DFT-r2SCAN run on ordered Co₃Ge₀.₅Si₀.₅ (P4/mmm, No. 123) finished: C11 = 355 GPa, C12 = 92.7 GPa, C13 = 165 GPa, C33 = 265 GPa, C44 = 138 GPa, C66 = 56.6 GPa
DFT-r2SCAN run on Au₅SbSn₄ (R3̄m, No. 166) finished: C11 = 110 GPa, C12 = 64.1 GPa, C13 = 80.3 GPa, C33 = 85.6 GPa, C44 = 35.9 GPa, C14 = 26.3 GPa